Simulation summary

formula & symmetry & method & remark & result \\
\hline
LaNi$_{3}$GaB & P6/mmm & r2SCAN & - & unit-cell volume 163.9 Å³; number of atoms in the cell 12 \\
TaGeP & P4/nmm & PBEsol & - & unit-cell volume (6 atoms) 93.59 Å³ \\
FePt$_{3}$ & P4/mmm & MACE-MPA-0 (machine-learned potential) & - & unit-cell volume (Z = 1) 59.83 Å³ \\
WRu$_{2}$Ga & P4/mmm & WC & - & unit-cell volume (Z = 1) 56.47 Å³ \\
cubic LaMnO$_{3}$ & - & r2SCAN & - & unit-cell volume (5 atoms) 59.26 Å³; volume per atom 11.85 Å³ \\
BaNd2ZnO5 & I4/mcm & r²SCAN+rVV10 & - & unit-cell volume (Z = 4) 523.8 Å³ \\
BaIrSiO$_{6}$ & P312 & PBEsol & doubtful & unit-cell volume 123.2 Å³; number of atoms in the cell 9 \\
Co$_{3}$AgAl$_{4}$ & Im-3m & PBEsol & - & unit-cell volume (16 atoms) 198.6 Å³; volume per atom 12.41 Å³ \\
SrAgCuSiTe$_{4}$ & P3$_{1}$ & r2SCAN & - & unit-cell volume (24 atoms) 742.8 Å³; volume per atom 30.95 Å³ \\
Ga-I & - & PET-OMat-S (machine-learned potential) & - & unit-cell volume 162.1 Å³; number of atoms in the cell 8; volume per atom 20.27 Å³ \\
CaLuS$_{2}$ & R-3m & PET-OMat-S (machine-learned potential) & - & unit-cell volume (hexagonal axes, Z = 3) 252.6 Å³ \\
Ga2Al3 & P-3m1 & r2SCAN & - & unit-cell volume 82.95 Å³; number of formula units Z 1 \\
NbMn$_{2}$ Laves phase & - & r²SCAN+rVV10 & - & unit-cell volume (Z = 4) 173.6 Å³ \\
KAg2SbS4 & I-42m & r2SCAN & - & unit-cell volume 406.2 Å³; number of formula units Z 2 \\
Ba$_{2}$PdThO$_{6}$ & Fm-3m & r2SCAN & - & unit-cell volume 616.8 Å³; number of formula units Z 4 \\
Ag$_{2}$HgGeSe$_{3}$Te & Cm & PBEsol & - & unit-cell volume (Z = 2) 432.5 Å³ \\
B$_{5}$AlN$_{4}$P$_{2}$ & R3 & PBEsol & - & unit-cell volume (hexagonal axes) 316.0 Å³; number of atoms in the cell 36; volume per atom 8.777 Å³ \\
Cu$_{7}$In & Fm-3m & revTPSS & - & unit-cell volume (Z = 4) 400.7 Å³; volume per atom 12.52 Å³ \\
Ba$_{2}$Cu$_{3}$O$_{4}$Cl$_{2}$ & I4/mmm & BEEF-vdW & - & unit-cell volume 452.1 Å³; number of atoms in the cell 22 \\
InGa4Al2Sb7 & R3m & PBEsol & - & unit-cell volume (hexagonal axes, 42 atoms) 1246 Å³ \\
LiCa$_{2}$CuSeS$_{2}$ & R3m & r2SCAN & - & unit-cell volume (hexagonal axes) 418.5 Å³; number of formula units Z 3; volume per atom 19.93 Å³ \\
La2AuSn & Amm2 & r2SCAN & - & unit-cell volume (8 atoms) 243.4 Å³; volume per atom 30.42 Å³ \\
GaSi2P & Pmm2 & r2SCAN & - & unit-cell volume 242.6 Å³; number of atoms in the cell 12 \\
AgAlGeSe$_{4}$ & I-4 & TM & - & unit-cell volume (14 atoms) 343.1 Å³ \\
Ba2OTe2 & Immm & PBE & - & unit-cell volume (10 atoms) 337.2 Å³ \\
Zn3Si & Pmmm & r2SCAN & - & unit-cell volume (4 atoms) 58.31 Å³ \\
Mn$_{3}$Fe$_{3}$PtNi & P4mm & r2SCAN & - & unit-cell volume 106.9 Å³; number of atoms in the cell 8 \\
Zr$_{2}$CI$_{2}$ & P3m1 & r²SCAN+D4 & - & unit-cell volume 115.9 Å³; number of atoms in the cell 5 \\
HfMoSn$_{2}$S$_{8}$ & C2/m & HSE06 & - & unit-cell volume 555.1 Å³; number of formula units Z 2 \\
RbPb2Br5 & I4/mcm & revTPSS & - & unit-cell volume (Z = 4) 1075 Å³ \\
CrSi$_{2}$ & P6$_{4}$22 & PBEsol & - & unit-cell volume (Z = 3) 104.3 Å³ \\
La$_{2}$BiSb$_{2}$ & Immm & MACE-MPA-0 (machine-learned potential) & - & unit-cell volume 324.1 Å³; number of atoms in the cell 10; volume per atom 32.41 Å³ \\